Computed values

[GGA-PBEsol] rhombohedral Ru2BiScO6 [R3], neutral O vacancy defect (3-fold site), supercell of 30 atoms (remark: doubtful: it relaxed to a cell whose proportions differ from the given one's by over 8%): near-Fermi-level density of states (DOS, window half-width ≈ 0.4 eV) = 0.671 states/eV per atom